Crystal	Space group	Theory	Result
Ga3Er5	P63/mcm, no. 193	r²SCAN	mass per unit volume 8.63 g/cm³; energy above the convex hull of competing phases 31 meV atom⁻¹; Fermi-level density of states 0.92 per eV per atom
ThTlI	P4/nmm, no. 129	r2SCAN+rVV10	mass per unit volume 10.15 g/cm³; E_coh 3.93 eV per atom; Fermi-level density of states 0.492 per eV per atom
Nb2MgB6	P6/mmm, no. 191	r²SCAN	mass per unit volume 5.41 g/cm³; energy above the convex hull of competing phases 32 meV atom⁻¹; E_coh 6.34 eV per atom; Fermi-level density of states 0.29 per eV per atom
K2VO8P2	P4bm, no. 100	r2SCAN+U	mass per unit volume 2.85 g/cm³; energy above the convex hull of competing phases 2 meV atom⁻¹